Simulation summary

According to PET-OMat-S (machine-learned potential), AlIn3Sb4 (space group Cm) has a volume of the conventional unit cell of 558.1 Å³ and a number of formula units Z of 2.
At the r²SCAN level, BaTa2As2O11 (space group R-3m) shows a volume of the conventional unit cell (hexagonal axes) of 748.8 Å³ and a number of formula units Z of 3.
At the GGA-PBEsol level, tetragonal CaZnGa₆ (space group No. 123) shows a volume of the conventional unit cell of 146.4 Å³ and a number of atoms in the cell of 8.
According to LDA, monoclinic Ga₃AlNAs₃ (space group No. 8) has a volume of the conventional unit cell (Z = 2) of 302.9 Å³.
According to r²SCAN, tetragonal TiTaN (space group No. 123) has a volume of the conventional unit cell (3 atoms) of 37.92 Å³ and a volume per atom of 12.64 Å³.
According to GGA-PBE, cubic fluorite SnO₂ has a volume of the conventional unit cell of 136.1 Å³, a number of formula units Z of 4 and a volume per atom of 11.35 Å³.
At the PET-MAD-S 1.6 (machine-learned potential) level, Rb2InScF6 (space group Fm-3m) shows a volume of the conventional unit cell (Z = 4) of 774.9 Å³.
At the EAM (force field) level, orthorhombic Fe₃CoPt₃Ni₅ (space group No. 25) shows a volume of the conventional unit cell (12 atoms) of 140.5 Å³.
At the r2SCAN+rVV10 level, trigonal ScBP₂ (space group No. 164) shows a volume of the conventional unit cell (Z = 2) of 120.2 Å³.
According to PBE0, argyrodite-type Ag₈SiS₆ (space group No. 33) has a volume of the conventional unit cell (Z = 4) of 1215 Å³.
According to HSE, ZnO has a volume of the conventional unit cell of 47.77 Å³ and a number of formula units Z of 2.
According to HSE, tetragonal ScAuAg₂ (space group No. 99) has a volume of the conventional unit cell (Z = 1) of 74.64 Å³ and a volume per atom of 18.66 Å³.
At the GGA-PBE level, monoclinic LiSbS₂ (space group No. 11) shows a volume of the conventional unit cell of 175.5 Å³ and a number of formula units Z of 2.
According to PBE+D3(BJ), trigonal In₄Te₂SeS (space group No. 156) has a volume of the conventional unit cell (8 atoms) of 248.8 Å³ and a volume per atom of 31.10 Å³.
According to GGA-PBEsol, Cs2SnI6 (space group Fm-3m) has a volume of the conventional unit cell (Z = 4) of 1543 Å³.
At the r²SCAN level, orthorhombic LaIr₃Ge₂ (space group No. 74) shows a volume of the conventional unit cell (Z = 4) of 423.4 Å³.
According to PET-OMat-S (machine-learned potential), Ca4Pd3PtZn2 (space group C2) has a volume of the conventional unit cell of 435.1 Å³ and a number of atoms in the cell of 20.
According to rVV10, monoclinic HfSn₂S₄Se₂ (space group No. 12) has a volume of the conventional unit cell (18 atoms) of 443.7 Å³.
At the r²SCAN level, cubic TaMnCoAl (space group No. 216) shows a volume of the conventional unit cell of 205.3 Å³ and a number of formula units Z of 4.
At the GGA-PBE level, orthorhombic RuOCl₂ (space group No. 65) shows a volume of the conventional unit cell of 184.1 Å³ and a number of formula units Z of 2.
According to MACE-MPA-0 (machine-learned potential), monoclinic BaRh₂Ga₅ (space group No. 12) has a volume of the conventional unit cell of 322.8 Å³ and a number of formula units Z of 2.
At the SevenNet-l3i5 (machine-learned potential) level, rhombohedral InGaZnO₄ (space group No. 160) shows a volume of the conventional unit cell (hexagonal axes) of 255.4 Å³ and a number of formula units Z of 3.
According to r2SCAN+SOC, tetragonal TiPtHg (space group No. 129) has a volume of the conventional unit cell (6 atoms) of 105.5 Å³ and a volume per atom of 17.59 Å³.
At the PET-OMat-S (machine-learned potential) level, orthorhombic Li₃CoNi₅Ge₃ (space group No. 44) shows a volume of the conventional unit cell (24 atoms) of 271.3 Å³.